Computed values

1. La-Ru-Ir-Pt compound La₈RuIr₂Pt (P2/m): r2SCAN ⟨q_Bader⟩(La) 1.11 e, ⟨q_Bader⟩(Ru) -2.12 e, ⟨q_Bader⟩(Ir) -2.29 e, ⟨q_Bader⟩(Pt) -2.17 e
2. strontium platinum silicide SrPtSi (P2₁3): r2SCAN ⟨q_Bader⟩(Sr) 1.41 e, ⟨q_Bader⟩(Pt) -2.17 e, ⟨q_Bader⟩(Si) 0.76 e
3. Y6Fe2In (Immm): r2SCAN ⟨q_Bader⟩(Y) 1.07 e, ⟨q_Bader⟩(Fe) -2.00 e, ⟨q_Bader⟩(In) -2.40 e
4. XeNO3F (P21/c): r2SCAN+rVV10 ⟨q_Bader⟩(Xe) 1.17 e, ⟨q_Bader⟩(N) 0.89 e, ⟨q_Bader⟩(O) -0.49 e, ⟨q_Bader⟩(F) -0.60 e
5. CaCu2Zn5 (Immm): r2SCAN ⟨q_Bader⟩(Ca) 1.40 e, ⟨q_Bader⟩(Cu) -0.56 e, ⟨q_Bader⟩(Zn) -0.06 e
6. RuC4O4F6 (P-1): r2SCAN+rVV10 ⟨q_Bader⟩(Ru) 1.24 e, ⟨q_Bader⟩(C) 1.85 e, ⟨q_Bader⟩(O) -1.17 e, ⟨q_Bader⟩(F) -0.66 e
7. calcium scandium germanide Ca₂Sc₃Ge₄ (Pnma): r2SCAN ⟨q_Bader⟩(Ca) 1.35 e, ⟨q_Bader⟩(Sc) 1.50 e, ⟨q_Bader⟩(Ge) -1.80 e
8. barium silver antimonide BaAg₂Sb₂ (P4/nmm): r2SCAN+rVV10 ⟨q_Bader⟩(Ba) 1.32 e, ⟨q_Bader⟩(Ag) -0.23 e, ⟨q_Bader⟩(Sb) -0.43 e